DFT results

MgAg2GeSe4 in Aem2, no. 39; MACE-MPA-0 (machine-learned potential); volume of the unit cell (Z = 4): 870.0 Å³
S in P3_121, no. 152; PET-OMat-S+D3(BJ) (machine-learned potential); cell volume: 68.89 Å³; number of atoms in the cell: 3
ZnAu2Cl8 in C2/c, no. 15; r2SCAN+rVV10; cell volume V: 1085 Å³; number of formula units Z: 4
Ba2HfSe4 in I4/mmm, no. 139; r2SCAN; volume of the unit cell: 437.6 Å³; number of atoms in the cell: 14
CsBr in R3m; PBEsol; cell volume V (hexagonal axes, Z = 6): 556.4 Å³
HfPd3 in P6_3/mmc, no. 194; PBE; unit cell volume (8 atoms): 129.6 Å³
ScMnRuSi2 in I-4m2, no. 119; MACE-MPA-0 (machine-learned potential); unit cell volume (Z = 2): 155.0 Å³
Bi3InO4Se2 in Amm2, no. 38; MACE-MPA-0 (machine-learned potential); volume of the conventional unit cell (20 atoms): 370.3 Å³; volume per atom: 18.51 Å³